{"compound": "FeAsS", "space_group": "P21/c", "system": "(001) surface, ending in As over S", "method": "DFT (r2SCAN)", "directionally averaged tensile surface stress [N/m]": -0.3}
{"compound": "barium copper silver antimonide (BaCuAgSb2)", "space_group": "#129", "system": "(001) surface plane, top layer half a plane of Ag, then Sb", "method": "r²SCAN+rVV10", "directionally averaged tensile surface stress [N/m]": 0.1}
{"compound": "Y4MgAg2Zn intermetallic", "space_group": "#166", "system": "(0001) surface plane, top layer half a plane of Mg, then Y", "method": "DFT (r2SCAN)", "directionally averaged tensile surface stress [N/m]": 1.6}
{"compound": "ordered In0.5Al0.5Cl2", "space_group": "#62", "system": "(001) surface plane, top layer Cl, then Cl and 2 Cl", "method": "r²SCAN+rVV10", "directionally averaged tensile surface stress [N/m]": 0.1}
{"compound": "TaPd intermetallic", "space_group": "#129", "system": "(001) surface plane, top layer Pd, then Ta", "method": "DFT (r2SCAN)", "directionally averaged tensile surface stress [N/m]": 3.8}
{"compound": "barium aluminum selenide (BaAl2Se4)", "space_group": "#66", "system": "(010) surface plane, top layer half a plane of Ba, then Se", "method": "r²SCAN+rVV10", "directionally averaged tensile surface stress [N/m]": 0.0}
{"compound": "orthorhombic perovskite O3ScV", "system": "(001) surface plane, top layer 2 O, then O", "method": "r²SCAN+U", "directionally averaged tensile surface stress [N/m]": 2.4}
{"compound": "Sc4NiPt2Zn intermetallic", "space_group": "#166", "system": "(10-11) surface plane, top layer half a plane of Zn, then Sc", "method": "DFT (r2SCAN)", "directionally averaged tensile surface stress [N/m]": 1.2}
{"compound": "sodium gallium hydride (NaGaH4)", "space_group": "#63", "system": "(010) surface plane, top layer 2 H, then NaGa", "method": "DFT (r2SCAN)", "directionally averaged tensile surface stress [N/m]": 0.3}
{"compound": "A15 InNb3", "system": "(100) surface plane, top layer half a plane of Nb, then Nb2In", "method": "DFT (r2SCAN)", "directionally averaged tensile surface stress [N/m]": 2.3}
{"compound": "D1a Ni4W", "system": "(101) surface plane, top layer Ni, then Ni and W", "method": "DFT (r2SCAN)", "directionally averaged tensile surface stress [N/m]": 2.4}
{"compound": "aluminum tungsten oxide (Al2WO6)", "space_group": "#162", "system": "(0001) surface plane, top layer half a plane of Al, then 3 O", "method": "DFT (r2SCAN)", "directionally averaged tensile surface stress [N/m]": -8.0}